Calculated properties

compound	space group	functional	remark	result
WOCl4	I4	r2SCAN+rVV10	-	cohesive energy with spin-orbit coupling 4.09 eV/atom
NaAlTe2	P-3m1	SevenNet-0+D3(BJ) (machine-learned potential)	-	elastic constant C44 19.83 GPa; Poisson's ratio (Hill average) 0.322; longitudinal speed of sound in a polycrystal 3.877 km/s; transverse speed of sound in a polycrystal 1.988 km/s; elastic Debye temperature 222.8 K
PrAuGe	P63mc	r2SCAN with spin–orbit coupling	The undoped crystal's own electrons and holes change the coefficient by 10 μV/K or more up to 10²¹ per cm³ at 300 K, up to 10²¹ at 600 K and up to 10²¹ at 900 K, and the second set's often at heavier doping and lower temperature too. Those values, of which some even have their sign reversed, hang on the overlap, and on giving electrons and holes the same relaxation time. r2SCAN can close a real gap. In the DFT code and without spin-orbit coupling, HSE06 gives these bands no gap	undoped Seebeck coefficient (300 K) -7 μV/K; undoped Seebeck coefficient (600 K) -12 μV/K; undoped Seebeck coefficient (900 K) -14 μV/K
PbPtO4	P2/m, no. 10	MACE-MPA-0 (machine-learned potential)	without LO-TO splitting	highest zone-center phonon frequency 571 cm⁻¹